First-principles data

Within DFT-r2SCAN, WV₂ (Fd-3m) is found to have a real permittivity ε′ at 633 nm of 17 and an ε_2 at 633 nm of 36. PuTb₂Rb₂S₆ (C2/m) was studied in r2SCAN+rVV10, where its CBM effective mass equals 44.00 m_0. P on Ga's site in GaAlP2 (P-4m2) was studied in DD-RSH-CAM, where its (2+/1+) double donor level above the valence band equals 1.23 eV, its (2+/1+) double donor level below the conduction band equals 1.17 eV, its (1+/0) donor level above the valence band equals 1.49 eV, its (1+/0) donor level below the conduction band equals 0.91 eV, its (0/1-) acceptor level above the valence band equals 2.30 eV and its (0/1-) acceptor level below the conduction band equals 0.10 eV. Within DFT-r2SCAN, Pt₂TaTi (Cmmm) is found to have a stiffness coefficient c44 of 134 GPa, a stiffness coefficient c55 of 51.2 GPa and a stiffness coefficient c66 of 139 GPa. Co₄Fe (C2/m) was studied in DFT-r2SCAN, where its J_s equals 2.20 T and its spin polarization ratio at the Fermi level equals -66 %. Measurements on Fe0.2Co0.8 (alloy) find a saturation moment per atom of 1.95 μB. Ti₄.₃Te₂₉O₆₆.₇ glass was studied in r2SCAN+rVV10 (remark: a learned potential made the glass), where its mass density equals 5.42 g/cm³. Within DFT-r2SCAN, MgP4 (P41212) is found to have a bulk/shear modulus ratio of 1.52, a longitudinal sound velocity of 6.90 km s⁻¹, a transverse speed of sound of 4.08 km s⁻¹, an average sound velocity of 4.52 km s⁻¹, a Debye temperature of 498 K and a κ_min of 1.1 W/mK. Within r2SCAN+rVV10, LiNO₃·3H₂O (Cmcm) is found to have a minimum H–O interatomic distance of 0.97 Å, a minimum N–O interatomic distance of 1.25 Å and a minimum Li–O interatomic distance of 2.05 Å. Within r2SCAN shifted to the HSE06 gap, HgCuLi₂F₈ (C2/m) is found to have a calculated onset energy in excess of the band gap E_g of 0.00 eV, a direct-transition absorption onset at α = 10 × 10⁴ cm⁻¹ of 2.19 eV, a linear absorption coefficient (direct transitions, 589 nm) of 0.00 per μm and an ideal PCE at 0.5 μm absorber thickness (direct transitions only) of 19.2 %. In₇Cu₅Ca (Imm2) was studied in DFT-r2SCAN, where its minimum Cu–In interatomic distance equals 2.68 Å, its distance between nearest copper atoms equals 2.70 Å and its minimum Ca–In interatomic distance equals 3.14 Å. Within r2SCAN+U+rVV10, Ga₂NiCl₈ (C2/c) is found to have a bulk modulus B_0 of 14 GPa. C₁₂H₃₆Cl₃CrO₆S₆ (R-3) was studied in r2SCAN+rVV10, where its net magnetization equals 0.0 μ_B/atom. Pd₄VNb (C2/m) was studied in DFT-r2SCAN, where its highest spin moment in any atom-centred sphere equals 1.59 μ_B. orthorhombic silicon diphosphide (Pbam) was studied in r2SCAN and r2SCAN+rVV10, where its largest ω_LO among the polar modes equals 540 cm⁻¹. Al₃Cu₂IrZr₂Hf (Amm2) was studied in DFT-r2SCAN, where its CIE L* equals 76, its a* equals 2, its CIELAB b* (+ yellow, − blue) equals 4 and its CIELAB chroma equals 4. Vacancy-assisted diffusion of substitutional Sc on La sites in hexagonal lanthanum(III) oxide (q=-3) was studied in RPA+ on r2SCAN's orbitals (remark: this method missed its lab check), where its (0 0 1) in-plane migration barrier equals 1.96 eV. The (10-10) surface of Ta2AlC MAX phase (P63/mmc) (ending in half a plane of C over Ta2Al) was studied in DFT-r2SCAN, where its half the trace of the surface stress tensor (tensile positive) equals 1.6 N/m. AlBiRa₂O₆ (Fm-3m) was studied in DFT-r2SCAN, where its shear modulus μ equals 81 GPa and its Young's modulus equals 203 GPa. CoMo₁₂Si₃ (Pmmm) was studied in DFT-r2SCAN, where its D(E_F) equals 0.52 per eV per atom. Within DFT-HSE06, cubic samarium(III) oxide (spin polarization neglected) (remark: 4f levels left out) is found to have a calculated E_g of 5.3 eV. When Sm2O3 (cubic, Ia-3) is measured, the band gap is 5.0 eV. Within DFT-r2SCAN, KVCl6 (F-43m) (remark: doubtful) is found to have an orientationally averaged effective hole mass (harmonic average) of 1.606 m_0. RbTh₂P₃O₁₂ (C2/c) was studied in DFT-r2SCAN, where its V/N equals 14 Å^3/atom. Within r2SCAN+SOC, hole transport in CuC₄ONH₇Cl (C2/m) (remark: The holes are so heavy that they may hop rather than move in bands, which the calculation assumes) is found to have a maximum S²σ/τ at 300 K of 9.2 ×10¹⁰ W/(m K² s), a maximum S²σ/τ at 600 K of 7.7 ×10¹⁰ W/(m K² s) and a maximum S²σ/τ at 900 K of 6.6 ×10¹⁰ W/(m K² s). Within optB88-vdW, PdHf (P4/nmm) is found to have a calculated E_g of 0.0 eV. Within r2SCAN with HSE06 band edges, a Sm dopant on a Sr site in strontium metaborate (Pbcn) is found to have a non-4f unpaired-electron count for net charge +1 of 0.00, a non-4f unpaired-electron count for net charge 0 of 1 and a non-4f unpaired-electron count for net charge -1 of 0.00. Cu₂TlAsCl₆ (R-3) was studied in r2SCAN+rVV10, where its m*_DOS (electrons) equals 0.73 m_0, its N_c at 300 K equals 1.6e+19 cm^-3, its energy separation between the two lowest conduction bands equals 0.30 eV, its effective mass of a hole (m*_h) equals 6.9 m_0, its m*_DOS,h equals 16 m_0 and its valence band effective density of states N_v at 300 K equals 1.6e+21 cm^-3. Within r2SCAN+rVV10, MnYFrSe₃ (Cmcm) is found to have a Mn-projected spin moment magnitude from a calculation with spin-orbit coupling of 4.13 μ_B. CuY₂Ge₂ (C2/m) was studied in DFT-r2SCAN (remark: metallic, and in good metals electrons carry most of the heat), where its bulk/shear modulus ratio equals 1.58, its longitudinal sound velocity equals 5.16 km s⁻¹, its transverse speed of sound equals 3.02 km s⁻¹, its average sound velocity equals 3.35 km s⁻¹, its Debye temperature equals 366 K and its κ_min equals 0.84 W/mK. Within r2SCAN+rVV10, LiNaRb₂S₂ (Ibam) is found to have an unsigned quadrupole coupling constant (QCC) of Na of 1.95 MHz, a highest pure quadrupole resonance frequency of sodium of 1.07 MHz, an electric field gradient V_zz at Li of -0.051 ×10²¹ V/m², an EFG asymmetry parameter η at the Li site of 0.86, an unsigned quadrupole coupling constant (QCC) of Li of 0.049 MHz and a highest pure quadrupole resonance frequency of lithium of 0.027 MHz. Within DFT-r2SCAN, Y3TiPt12 (P4/mmm) is found to have a real permittivity ε′ at 633 nm of 13 and an ε_2 at 633 nm of 32. In₄Pd₂YCa (Amm2) was studied in DFT-r2SCAN, where its D(E_F) equals 0.43 per eV per atom. Within r2SCAN+rVV10, Bi₂AsS₂ (C2/m) is found to have a phonon free energy at 50 K of 26 meV atom⁻¹, a phonon free energy at 100 K of 19 meV atom⁻¹, a phonon free energy at 200 K of -6 meV atom⁻¹, a phonon free energy at 298 K of -42 meV atom⁻¹, a phonon free energy at 600 K of -195 meV atom⁻¹ and a phonon free energy at 1000 K of -459 meV atom⁻¹.